compound & space group & method & remark & result \\
\hline
CoCa$_{2}$O$_{3}$ & Immm & r²SCAN & - & unit cell volume 146.6 Å³; number of formula units Z 2; volume per atom 12.22 Å³ \\
La$_{2}$S$_{2}$HF & P$\bar{6}$m2 & GGA-PBEsol & - & volume of the unit cell (6 atoms) 109.1 Å³ \\
Ta$_{3}$Ge$_{2}$ & P4/mbm & PET-MAD-S 1.6 (machine-learned potential) & - & unit cell volume 164.1 Å³; number of formula units Z 2 \\
Cr$_{2}$AlKO$_{8}$ & P$\bar{3}$m1 & r²SCAN & - & unit cell volume (Z = 1) 174.6 Å³ \\
beta-tin Ge & I41/amd & r²SCAN & - & cell volume 74.64 Å³; number of atoms in the cell 4; volume per atom 18.66 Å³ \\
ZnCdO$_{2}$ & Pmc2$_{1}$ & MACE-MPA-0+D3(BJ) (machine-learned potential) & - & cell volume 113.6 Å³; number of atoms in the cell 8 \\
ThRb$_{3}$SbO$_{6}$ & R$\bar{3}$c & r²SCAN & - & unit cell volume (hexagonal axes) 1275 Å³; number of atoms in the cell 66; volume per atom 19.32 Å³ \\
Ti$_{2}$SiGe & C2/m & MACE-MPA-0 (machine-learned potential) & doubtful & unit cell volume (8 atoms) 122.8 Å³ \\
Pd$_{2}$Pt$_{3}$Fe$_{4}$ & C2/m & r²SCAN & - & cell volume V 252.8 Å³; number of formula units Z 2 \\
NiAg$_{2}$W$_{3}$ & P4/mmm & GGA-PBEsol & - & volume of the conventional unit cell 89.35 Å³; number of atoms in the cell 6 \\
hcp holmium & - & PBE+D3 & - & cell volume 60.14 Å³; number of atoms in the cell 2; volume per atom 30.07 Å³ \\
Ge2BrCl3 & P21/m & optB86b-vdW & - & conventional cell volume 314.4 Å³; number of formula units Z 2 \\
Pd$_{3}$Fe$_{8}$Mn & Pmmm & MS1 & - & cell volume 155.1 Å³; number of formula units Z 1 \\
Sn2SiC2 & R3m & PET-MAD-S 1.6 (machine-learned potential) & - & unit cell volume (hexagonal axes) 539.6 Å³; number of formula units Z 6 \\
Rb2CuNbTe4 & Fddd & r2SCAN+rVV10 & - & volume of the unit cell 2302 Å³; number of formula units Z 8 \\
BiAsTeSe2 & R3m & optB86b-vdW & - & unit-cell volume (hexagonal axes) 413.9 Å³; number of formula units Z 3 \\
VYLi$_{2}$N$_{3}$ & C2/m & r2SCAN+rVV10 & - & cell volume 333.2 Å³; number of atoms in the cell 28; volume per atom 11.90 Å³ \\
SnLaNaSe$_{4}$ & P2$_{1}$ & r2SCAN+rVV10 & - & volume of the unit cell (Z = 2) 400.7 Å³ \\
Ag$_{2}$TlCsBr$_{3}$Cl & P1 & r2SCAN+SOC & - & unit-cell volume 279.0 Å³; number of formula units Z 1 \\
K4LaY3Te8 & R-3m & r2SCAN+rVV10 & - & unit cell volume (hexagonal axes) 1720 Å³; number of formula units Z 3 \\
potassium phosphide (K$_{3}$P) & P6$_{3}$/mmc & LDA & - & volume of the unit cell 257.6 Å³; number of atoms in the cell 8 \\
B$_{2}$N & I$\bar{4}$m2 & r²SCAN & - & volume of the unit cell 43.74 Å³; number of atoms in the cell 6; volume per atom 7.290 Å³ \\
Ni$_{2}$Hf$_{3}$Si$_{3}$ & Cmcm & r²SCAN & - & unit-cell volume (Z = 4) 481.9 Å³; volume per atom 15.06 Å³ \\
PtNiFe$_{6}$N$_{2}$ & Fm$\bar{3}$m & PET-OMat-S (machine-learned potential) & - & cell volume 446.6 Å³; number of atoms in the cell 40 \\
Ir$_{6}$NbTa & Fm$\bar{3}$m & PET-OMAD-S (machine-learned potential) & - & volume of the unit cell 468.3 Å³; number of atoms in the cell 32; volume per atom 14.64 Å³ \\
In3AlGa2As6 & P31m & r²SCAN & - & unit cell volume (Z = 1) 307.0 Å³ \\
TiUAlO$_{6}$ & P$\bar{3}$1c & r2SCAN+U & - & unit cell volume (Z = 2) 201.8 Å³ \\
SnMg$_{4}$Se$_{3}$Te$_{2}$ & Cm & r²SCAN & - & unit-cell volume (20 atoms) 481.8 Å³ \\
Zr$_{6}$C$_{2}$O & P$\bar{3}$1m & HSE12s & - & unit cell volume 150.8 Å³; number of formula units Z 1; volume per atom 16.75 Å³ \\
Heusler AlCo$_{2}$Ta & - & PET-OMat-S (machine-learned potential) & - & unit cell volume (16 atoms) 210.2 Å³ \\
SnSi$_{5}$C$_{2}$ & Cm & GFN1-xTB (tight binding) & - & cell volume V 274.2 Å³; number of formula units Z 2 \\
fcc rhodium & - & HSE & - & unit-cell volume 53.92 Å³; number of atoms in the cell 4 \\